First-principles data

- Y5Rh2Sb (space group I4/mcm): r2SCAN electric field gradient V$_{zz}$ at Rh 4.42 ×10²¹ V/m², η of the EFG at Rh 0.87, electric field gradient V$_{zz}$ at Sb -0.70 ×10²¹ V/m², η of the EFG at Sb 0.00, magnitude of C$_{Q}$(Sb) 9.24 MHz, highest Sb NQR frequency 2.77 MHz
- monoclinic Hg$_{2}$Sb$_{3}$Br (space group C2/c): r2SCAN+rVV10 electric field gradient V$_{zz}$ at Br -8.67 ×10²¹ V/m², η of the EFG at Br 0.20, magnitude of C$_{Q}$(Br) 64.7 MHz, highest Br NQR frequency 32.6 MHz